First-principles data

We ran r2SCAN meta-GGA on Hf1 O8 Si1 Ti2 (No. 35) and found that its conduction-band effective mass is 1.43 mₑ. When Mg2 S1 Se1 (No. 29) (superlattice, 2/2 stacking) is calculated with DFT (PBEsol), the conduction-band effective mass is 0.22 mₑ. When BaCaMg4As4 (Cmme) is calculated with DFT (PBEsol) (remark: doubtful: the gap is so narrow that the bands may be inverted), the conduction-band effective mass is 0.25 mₑ. When Cl6 Cr1 K1 Pb1 (No. 149) is calculated with r2SCAN+U+rVV10, the conduction-band effective mass is 10.00 mₑ.